Sc2Ru5AlSi2 (P4/mbm, tetragonal) by DFT (r2SCAN) => shear modulus 94.8 GPa, Young's modulus 245 GPa, Poisson ratio 0.29, density 7.63 g/cm³, hydrostatic bulk modulus 197 GPa, universal anisotropy index 0.22